{"compound": "Ga₂InPd₈ (001)", "space_group": "Immm", "system": "6.1 Å thick film", "method": "PBEsol+DMFT", "electronic heat capacity coefficient γ [mJ/(mol K²)]": 11.49}
{"compound": "W3VSe4Te4", "space_group": "Pmm2", "method": "PBEsol+DMFT", "electronic heat capacity coefficient γ [mJ/(mol K²)]": 8.66}